Calculated properties

Crystal  Symmetry  Case  Method  Remark  Result  measured
C₁₂H₂₀N₁₄Ni  P1̄  -  r2SCAN+rVV10  -  volume magnetization μ_0M 0.060 T  -
Hf₄CaN₆  Cmcm  -  DFT (r2SCAN)  -  average volume per atom 12.6 Å^3/atom  -
BeRbP  Pnma  -  hybrid DFT (HSE06)  -  theoretical direct gap E_g^dir 2.84 eV  -
Mo₃W  Cm  -  DFT (r2SCAN)  -  theoretical E_gap 0.00 eV  -
luzonite-type GaIn₃As₄  P4̄3m  p-type transport  r2SCAN+SOC  The undoped crystal's own electrons and holes change the coefficient by 10 μV/K or more up to 10¹⁸ per cm³ at 300 K, up to 10¹⁹ at 600 K and up to 10¹⁹ at 900 K, and the second set's often at heavier doping and lower temperature too. Those values, of which some even have their sign reversed, hang on the gap, and on giving electrons and holes the same relaxation time. r2SCAN usually makes a gap too narrow. HSE06 gives these bands a gap of 0.48 eV  maximum PF/τ at 300 K 8.3 ×10¹⁰ W/(m K² s); maximum PF/τ at 600 K 30 ×10¹⁰ W/(m K² s); maximum PF/τ at 900 K 60 ×10¹⁰ W/(m K² s)  -
W₂Nb  P3̄m1  -  DFT (PBEsol)  -  average volume per atom 16.2 Å^3/atom  -
AlZnHf₄N₂  P6̄m2  -  hybrid DFT (HSE06)  doubtful: it includes the strain energy of another functional's geometry  ΔE_f -1.06 eV atom⁻¹  -
delafossite AgAlO2  R-3m  -  DFT (r2SCAN)  -  incompressibility 174 GPa  -
Bi₂DyO₄Cl  P4/mmm  -  DFT (r2SCAN)  -  elastic constant C11 182 GPa; elastic constant C12 97.5 GPa; elastic constant C13 31.9 GPa; elastic constant C33 90.9 GPa; elastic constant C44 23.4 GPa; elastic constant C66 92.5 GPa  -
RhSr₄O₆  R3̄c  -  DFT (r2SCAN)  -  VBM offset between the two spin channels 0.19 eV; opposite-spin CBM relative to the overall CBM 2.21 eV  -
Mg₄BaGe₂Si  P4/mmm  neutral vacancy on the Si sublattice, periodic cell with 32 atoms  r2SCAN+SOC  -  density of states within about 0.4 eV of the Fermi energy 0.218 states/eV per atom  -
Zn₂Ni₄VTiSb₄  P4̄2m  -  DFT (r2SCAN)  -  total magnetic moment per atom 0.00 μB/atom  -
La2S3  C2/m  -  DFT (r2SCAN)  -  E_g (r2SCAN, no SOC) 2.45 eV  La2S3 (phase not stated): band gap = 2.91 eV
Rb2FeIF6  I4/mmm  -  r2SCAN+U  -  F 2p PDOS per atom integrated over occupied states 5.7; normalized first moment of the occupied F 2p projected density of states about the VBM -3.51 eV  -
bismuth telluride  R3̄m  -  HSE06+D3  -  theoretical direct gap E_g^dir 0.63 eV; theoretical E_g^SOC 0.17 eV; theoretical density 8.21 g/cm^3; energy relative to competing phases -64 meV per atom  smallest direct gap = 0.18 eV, band gap = 0.13 eV (298 K), density = 7.862 g/cm³ (tellurobismuthite, Bi2Te2S type, 298 K, X-ray diffraction)
Sr₄Ba₃O₇  Immm  -  r2SCAN shifted to the HSE06 gap  -  long-wavelength refractive index 1.87; ε_∞ 3.51; n at 589 nm 1.91; optical anisotropy Δn in the long-wavelength limit 0.004; birefringence Δn at 589 nm 0.005; Abbe's number 32  -